compound  symmetry  system  method  remark  net spin moment [Bohr magnetons per atom]
monoclinic NiSnTe₃  C2/m  -  r2SCAN+rVV10  -  0.00
Ag16Ga15AsTe8S24  P1  -  r2SCANh  -  0.00
RuFeSi  Cmcm  (100) surface, 7.6 Å film  DFT-LDA  -  0.78
Ho(SH)S  P21/m  -  r2SCAN meta-GGA  4f moments left out  0.00
monoclinic F₆Fe  C2/c  -  r2SCAN+U+rVV10  -  0.57
huntite-type B₄Fe₃GdO₁₂  -  -  rVV10  in its own antiferromagnetic order  0.00
orthorhombic AsMgPSn  I2₁2₁2₁  -  r2SCANh  -  0.00
triclinic Al₄Cu₈In₄STe₁₅  P1  -  r2SCAN meta-GGA  -  0.00
monoclinic Al₄W  Cm  -  HSE06 hybrid DFT  -  0.00
orthorhombic B₂Fe  Pmmn  -  r2SCAN meta-GGA  -  0.00
CaNiCo2O6  Cmcm  -  r2SCAN meta-GGA  -  0.00
monoclinic Cr₃MgO₉  Cc  -  r2SCAN+U  -  0.00